Computed values

ThNTe2 [Cmcm, orthorhombic] was studied in r2SCAN+rVV10, where its total magnetic moment equals 0.00 μB/formula unit.

Within r2SCAN+rVV10, CdSnSb2 [P21/c] is found to have a net magnetic moment of 0.00 μB/formula unit.

Ba15Cu8PdW8O48 [Pmm2] was studied in r2SCAN+U, where its magnetic moment equals 0.00 μB per formula unit.

Sc2ReTc3 [P6_3/mmc, hexagonal] was studied in r2SCAN, where its net moment equals 0.00 μB/formula unit.